DFT (r2SCAN) gives intermetallic La2IrPdAu (P4/nmm, No. 129) a unit cell volume (Z = 2) of 242.5 Å³ and a volume per atom of 24.25 Å³.
PET-OMat-S+D3(BJ) (machine-learned potential) gives Br2NbSe2 (P-1, No. 2) a unit cell volume of 252.9 Å³, a number of formula units Z of 2 and a volume per atom of 25.29 Å³.
DFT (r2SCAN) predicts that chromium tetraboride (CrB4) (Immm, No. 71) has a unit cell volume of 73.60 Å³, a number of atoms in the cell of 10 and a volume per atom of 7.360 Å³.
DFT (r2SCAN) gives intermetallic Ru2Al3 (I4/mmm, No. 139) a unit cell volume (Z = 2) of 135.2 Å³.
HSE06+D3 predicts that CoSnF7 (cobalt tin fluoride) (P21/c, No. 14) has a unit cell volume (Z = 4) of 487.8 Å³.
vdW-DF-cx gives Tl2(OH)Cl (P21/m) a unit cell volume of 208.5 Å³ and a number of atoms in the cell of 10.
DFT-PBE predicts that LiBO (Pnma) has a unit cell volume (12 atoms) of 85.92 Å³ and a volume per atom of 7.160 Å³.
DFT-PBEsol gives ordered Ta0.25Nb0.75P (Imm2, No. 44) a unit cell volume (16 atoms) of 248.8 Å³ and a volume per atom of 15.55 Å³.
DFT (r2SCAN) predicts that Cu2NiPbO4 (P2/m) (remark: not the ground state) has a unit cell volume (Z = 1) of 104.1 Å³.
DFT-PBE gives GeSi2O6 (C222) a unit cell volume of 267.2 Å³, a number of formula units Z of 2 and a volume per atom of 14.85 Å³.
DFT-PBE gives TiTaO4 (I-4m2) a unit cell volume of 152.6 Å³, a number of formula units Z of 2 and a volume per atom of 12.71 Å³.
DFT (r2SCAN) gives Zr4RuPd (Cmmm) a unit cell volume of 234.4 Å³ and a number of atoms in the cell of 12.
SevenNet-0 (machine-learned potential) gives cadmium hafnate (CdHfO3) (Pnma, No. 62) a unit cell volume (20 atoms) of 255.1 Å³.
AM05 gives intermetallic CdPd2Cu (Fm-3m, No. 225) a unit cell volume (16 atoms) of 237.0 Å³ and a volume per atom of 14.81 Å³.
GFN1-xTB (tight binding) gives 4H-elemental silicon a unit cell volume (8 atoms) of 176.0 Å³.
DFT (r2SCAN) gives Li7AlTa2O10 (lithium aluminum tantalum oxide) (C2, No. 5) a unit cell volume (Z = 2) of 360.4 Å³.
DFT-PBEsol gives Mn2PbSTe2 (Imm2, No. 44) (remark: not the ground state) a unit cell volume of 369.9 Å³, a number of atoms in the cell of 12 and a volume per atom of 30.83 Å³.
r2SCAN+U gives CsCoO2 (cesium cobalt oxide) (I4122, No. 98) a unit cell volume of 300.0 Å³ and a number of atoms in the cell of 16.
SevenNet-l3i5 (machine-learned potential) gives Bi3Cd4O14Sb (C2/m, No. 12) a unit cell volume of 622.3 Å³, a number of formula units Z of 2 and a volume per atom of 14.14 Å³.
DFT-PBE predicts that B2 PtTi (Pm-3m, No. 221) has a unit cell volume of 32.12 Å³ and a number of formula units Z of 1.
r2SCAN+rVV10 gives FeGePdS4Sn (Pca21, No. 29) a unit cell volume (Z = 8) of 1135 Å³.
DFT (r2SCAN) gives C2Hf3N (P-3m1, No. 164) a unit cell volume (Z = 1) of 73.33 Å³.
SCAN gives Cd3MgSeTe3 (R3m, No. 160) a unit cell volume (hexagonal axes) of 782.4 Å³ and a number of formula units Z of 3.
DFT (r2SCAN) gives platinum(IV) pyrophosphate (PtP2O7) (P-1, No. 2) a unit cell volume of 247.0 Å³ and a number of atoms in the cell of 20.
BEEF-vdW gives AsCuS (Pmn21, No. 31) a unit cell volume (Z = 2) of 109.1 Å³ and a volume per atom of 18.19 Å³.
DFT (LDA) predicts that Bi2NOSc4Zr2 (I4/mmm, No. 139) has a unit cell volume (20 atoms) of 345.1 Å³ and a volume per atom of 17.26 Å³.
MACE-MPA-0 (machine-learned potential) gives ordered Hf0.5Ti0.5O2 (I-4m2, No. 119) a unit cell volume of 156.2 Å³, a number of atoms in the cell of 12 and a volume per atom of 13.01 Å³.
DFT (r2SCAN) gives AlB2Na3O6 (P-3m1, No. 164) a unit cell volume (12 atoms) of 126.6 Å³.
DFT-PBEsol predicts that CaIn2As2 (calcium indium arsenide) (R-3m, No. 166) has a unit cell volume (hexagonal axes, 15 atoms) of 395.8 Å³.
DFT (r2SCAN) predicts that YRh4Ge2 (yttrium rhodium germanide) (Pnma, No. 62) has a unit cell volume (28 atoms) of 435.1 Å³.
r2SCAN+rVV10 predicts that O11P4Ru (P21/c, No. 14) has a unit cell volume (64 atoms) of 801.3 Å³ and a volume per atom of 12.52 Å³.
DFT (r2SCAN) gives BaSr4SnS6 (C2/m) a unit cell volume of 676.0 Å³, a number of formula units Z of 2 and a volume per atom of 28.17 Å³.